DFT results

| compound | space group | method | result |
|---|---|---|---|
| intermetallic Y3Pd3Ga | C2/m, #12 | r2SCAN meta-GGA | electrons per atom (filled shells, Ga 4p) 2.3; band centre from the Fermi level (filled shells, Ga 4p) -2.67 eV |
| intermetallic YPd7Bi2 | I4/mmm, #139 | r2SCAN meta-GGA | electrons per atom (filled shells, Y 4d) 2.0; band centre from the Fermi level (filled shells, Y 4d) -3.00 eV; electrons per atom (filled shells, Pd 4d) 9.4; band centre from the Fermi level (filled shells, Pd 4d) -2.92 eV; electrons per atom (filled shells, Bi 6s) 1.7; band centre from the Fermi level (filled shells, Bi 6s) -11.48 eV |